Calculated properties

| formula | space group | case | theory | remark | result |
|---|---|---|---|---|---|
| Ba$_{2}$Pd$_{3}$Au | R$\bar{3}$m | - | r2SCAN meta-GGA | - | interband ε$_{2}$ averaged over 800–2500 nm 20 |
| BaNbS$_{4}$ | C2/c | - | r2SCAN+rVV10 | - | λ$_{dip}$ (reflectance) 550 nm; dip reflectance 23 % |
| LaSc$_{2}$O$_{4}$ | Fd$\bar{3}$m | - | r2SCAN meta-GGA | - | ⟨q$_{Bader}$⟩(La) 1.91 e; ⟨q$_{Bader}$⟩(Sc) 1.97 e; ⟨q$_{Bader}$⟩(O) -1.46 e |
| chalcopyrite BeSiAs2 | I-42d | Si vacancy | HSE06 hybrid DFT | further charges may be stable | ε(−2/−3) − E$_{v}$ 1.65 eV; E$_{c}$ − ε(−2/−3) 0.01 eV |
| MgTi$_{2}$(PO$_{4}$)$_{3}$(11$\bar{2}$6) slab | R$\bar{3}$c | O (out of 4 O) termination above 2 O, O (out of P$_{2}$O), 2 Ti, PO$_{3}$, a half layer of Mg, 2 P (out of P$_{2}$O), 3 O (out of 4 O) and O, from the bulk band edges | r2SCAN meta-GGA | - | surface EA 4.7 eV |
| orthorhombic LaTaO$_{4}$ | - | - | r2SCAN meta-GGA | - | energy offset between the first and second valence bands 0.00 eV |
| ZrGe | Pnma | - | vdW-DF3-opt1 | doubtful: it includes the strain energy of another functional's geometry | enthalpy of formation -0.9 eV atom⁻¹ |
| ZrTi$_{2}$Sn$_{2}$Se$_{10}$ | - | substitutional Ga on the Sn site in a sheet, substitution level 1/6 | r2SCAN meta-GGA | - | unit-cell edge length a 3.694 Å; cell parameter along the b axis 32.47 Å; vertical distance between the top and bottom atoms 3.428 Å; ⟨d⟩ from the doped site to its 6 NNs 2.661 Å; areal strain based on area per atom -1.036 % |
| Ba$_{2}$Y$_{2}$O$_{5}$ | P4/mmm | free holes | HSE06+SOC | - | thermopower at 900 K for a doping level of 1e+18 cm⁻³ 774 uV/K; thermopower at 900 K for a doping level of 1e+19 cm⁻³ 576 uV/K; thermopower at 900 K for a doping level of 1e+20 cm⁻³ 381 uV/K; thermopower at 900 K for a doping level of 1e+21 cm⁻³ 207 uV/K |
| Ti$_{5}$Ru$_{4}$Al | P4/mmm | - | r2SCAN meta-GGA | metallic, and in good metals electrons carry most of the heat | B/G ratio 1.97; speed of sound (longitudinal) 6.61 km s⁻¹; transverse acoustic velocity 3.64 km s⁻¹; average sound speed v$_{avg}$ 4.06 km s⁻¹; Debye temperature T$_{D}$ 493 K; lower limit of lattice thermal conductivity 1.3 W/(m·K) |
| ordered ScGa$_{0.5}$Al$_{0.5}$ | Fm$\bar{3}$m | - | MS-B86bl | - | density of states N(E) averaged over approximately E$_{F}$ ± 0.2 eV 0.455 states/eV per atom |
| Zr$_{8}$Sn | I4/mmm | Mössbauer signal from 119Sn nuclei | r2SCAN meta-GGA | - | tin isomer shift referenced to SnO$_{2}$ or CaSnO$_{3}$ 1.54 mm/s; Sn Mössbauer ΔE$_{Q}$ 0.32 mm/s; V$_{zz}$ at the Sn nucleus -3.91 ×10²¹ V/m²; EFG asymmetry parameter η at the Sn site 0.00 |